DFT results

[derived from HSE06 and from r²SCAN's bands with HSE06's correction to the gap (with spin-orbit coupling)] SmBiO2S (space group P3m1), temperature: 300, carriers: holes, doping: 19 (remark: 4f levels left out): computed fundamental gap including spin–orbit effects = 2.68 eV
[r²SCAN's bands with HSE06's correction to the gap (with spin-orbit coupling)] LuSI (space group No. 166), temperature: 300, carriers: holes, doping: 19: computed fundamental gap including spin–orbit effects = 3.13 eV